{"compound": "AlAsTe", "space_group": "Pca2₁", "method": "r²SCAN", "rms displacement at 298 K (Te, a) [Å]": 0.081, "rms displacement at 298 K (Te, b) [Å]": 0.081, "rms displacement at 298 K (Te, c) [Å]": 0.081}